orthorhombic TiNiSi by HSE06 => cell volume V (12 atoms) 154.4 Å³
Ba<sub>4</sub>Mg<sub>2</sub>BiAsSb<sub>2</sub> in Pm, #6 by HSE06 => unit cell volume 370.1 Å³, number of formula units Z 1, volume per atom 37.01 Å³
La<sub>2</sub>NiSiS<sub>6</sub> in P4/mmm, #123 by PBEsol => volume of the conventional unit cell (Z = 1) 185.4 Å³, volume per atom 18.54 Å³
titanium niobium nitride (TiNb<sub>5</sub>N<sub>6</sub>) in Cmmm, #65 by WC => cell volume (24 atoms) 251.1 Å³
Cd<sub>4</sub>Sn<sub>3</sub>GeAs<sub>8</sub> in I-4m2, #119 by r²SCAN => unit cell volume 884.8 Å³, number of formula units Z 2
RbAuZn2 in R3m by r²SCAN => volume of the conventional unit cell (hexagonal axes, 12 atoms) 332.6 Å³
magnesium zinc cadmium telluride (MgZnCd<sub>2</sub>Te<sub>4</sub>) in Pm, #6 by LDA => unit cell volume (8 atoms) 254.2 Å³
chalcopyrite AgGaTe<sub>2</sub> by revPBE => unit-cell volume (16 atoms) 522.1 Å³
BaPdInGa in R3m by r²SCAN => volume of the unit cell (hexagonal axes, Z = 3) 324.0 Å³
Sr2HfO3F2 in P4/nmm by r²SCAN => unit cell volume (Z = 2) 246.8 Å³
NaPbCrCl6 in P-31c by r2SCAN+U+rVV10 => unit cell volume (18 atoms) 455.8 Å³
SmAuBi2 in P4/nmm by r2SCAN+rVV10 => conventional cell volume 210.2 Å³, number of atoms in the cell 8